DFT results

We ran PBE+D3(BJ) on TiSnS$_{2}$Se$_{2}$ in P2/m, No. 10 and found that its unit-cell volume is 131.1 Å³ and its number of formula units Z is 1.

When ZnHfWO$_{6}$ in Pbcn, No. 60 is calculated with r²SCANh, the unit-cell volume is 410.0 Å³ and the number of formula units Z is 4.

We ran optB88-vdW on delta-MoN in P6$_{3}$mc, No. 186 and found that its unit-cell volume is 163.1 Å³, its number of formula units Z is 8 and its volume per atom is 10.20 Å³.

When W$_{3}$HfSi$_{5}$ in Cm, No. 8 is calculated with MACE-MPA-0 (machine-learned potential), the unit-cell volume (18 atoms) is 266.4 Å³.

We ran r²SCAN+rVV10 on Zr$_{3}$Hg in Pm$\bar{3}$n, No. 223 and found that its unit-cell volume (Z = 2) is 172.1 Å³.

When In$_{8}$GaSi in P1, No. 1 is calculated with GGA-PBEsol, the unit-cell volume (10 atoms) is 240.1 Å³ and the volume per atom is 24.01 Å³.

When GaInN$_{2}$ in P3m1, No. 156 is calculated with SCAN, the unit-cell volume (4 atoms) is 53.74 Å³.

We ran r²SCAN on NaGaH$_{4}$ in Cmcm, No. 63 and found that its unit-cell volume (Z = 4) is 311.5 Å³.

When Ag2Bi2O3 in P21/c is calculated with r²SCAN+rVV10, the unit-cell volume is 981.7 Å³ and the number of formula units Z is 8.

When Be$_{3}$MgO$_{4}$ in Pm, No. 6 is calculated with MACE-MPA-0 (machine-learned potential), the unit-cell volume (8 atoms) is 66.33 Å³ and the volume per atom is 8.291 Å³.

We ran GGA-PBEsol on BaH$_{2}$GeO$_{4}$ in I$\bar{4}$2d, No. 122 and found that its unit-cell volume (32 atoms) is 400.6 Å³ and its volume per atom is 12.52 Å³.

When LiIrS$_{2}$ in P$\bar{3}$m1, No. 164 is calculated with r²SCAN, the unit-cell volume is 63.52 Å³ and the number of formula units Z is 1.